Calculated properties

DFT-r2SCAN predicts that Ca2P2O7·H2O [P21/c] has a volume of the unit cell (56 atoms) of 649.6 Å³. r²SCAN+rVV10 predicts that CuBeBr3 [P2221] has a volume of the unit cell (20 atoms) of 480.8 Å³ and a volume per atom of 24.04 Å³.